HSE06 gives a neutral Bi-site vacancy (V_Bi) in monoclinic Bi₂InTi₅ (space group C2/c, no. 15) (32-atom cell) a density of electronic states g(E) within roughly 0.4 eV on either side of the Fermi level of 0.640 states/eV per atom.

r²SCAN+rVV10 gives Mn at the Ni position (Mn_Ni) in hexagonal NNi₃ (1 in 18) a density of electronic states g(E) within roughly 0.4 eV on either side of the Fermi level of 0.629 states/eV per atom, a spin polarization around the Fermi energy of -5.46 %, a net spin magnetic moment per cell of 3.569 Bohr magnetons and a maximum spin magnetic moment on a single atom of 3.066 Bohr magnetons.

PBEsol gives monoclinic GeMnSnTe₄ (space group Cm, no. 8) a density of electronic states g(E) within roughly 0.4 eV on either side of the Fermi level of 0.450 states/eV per atom, a spin polarization around the Fermi energy of 15.88 %, a polycrystalline shear modulus in the Voigt-Reuss-Hill approximation of 11.90 GPa, an isotropic Young's modulus in the Voigt–Reuss–Hill (VRH) scheme of 32.31 GPa, a highest Γ-point phonon frequency of the simulation cell of 201.4 cm⁻¹ and a maximum spin magnetic moment on a single atom of 3.571 Bohr magnetons.

r²SCAN+SOC predicts that a neutral Zn-site vacancy (V_Zn) in rhombohedral Ca₂Si₂SrZn₂ (space group R3̄m, no. 166) (28-atom cell) has a density of electronic states g(E) within roughly 0.4 eV on either side of the Fermi level of 0.461 states/eV per atom.

HSE06 predicts that monoclinic Hf₅Te₈ (space group C2/m, no. 12) has a density of electronic states g(E) within roughly 0.4 eV on either side of the Fermi level of 0.369 states/eV per atom.

BLYP predicts that Os at the Ru position (Os_Ru) (site 2 of 3) in trigonal O₁₄Ru₃Sr₆ (space group P3, no. 143) (1 in 6) (remark: not the ground state) has a density of electronic states g(E) within roughly 0.4 eV on either side of the Fermi level of 0.335 states/eV per atom, a spin polarization around the Fermi energy of -20.92 %, a net spin magnetic moment per cell of 11.95 Bohr magnetons and a maximum spin magnetic moment on a single atom of 1.792 Bohr magnetons.

HSE06 predicts that Si at the Al position (Si_Al) in cubic AlCoRuTa (space group F4̄3m, no. 216) (1 in 8) has a density of electronic states g(E) within roughly 0.4 eV on either side of the Fermi level of 0.257 states/eV per atom, a spin polarization around the Fermi energy of 99.30 %, a net spin magnetic moment per cell of 9 Bohr magnetons and a maximum spin magnetic moment on a single atom of 1.565 Bohr magnetons.

PBEsol predicts that tetragonal Fe₄NbPt₂Ta (space group P4/mmm, no. 123) (1 + 1 superlattice) has a density of electronic states g(E) within roughly 0.4 eV on either side of the Fermi level of 0.894 states/eV per atom, a spin polarization around the Fermi energy of -50.25 %, a maximum spin magnetic moment on a single atom of 1.622 Bohr magnetons, a magnetocrystalline anisotropy energy (positive for an easy axis) of 0.478 meV/atom, a MAE per unit volume (positive for easy-axis anisotropy) of 5.775 MJ/m³ and a local orbital moment on the most magnetic species of 0.045 Bohr magnetons.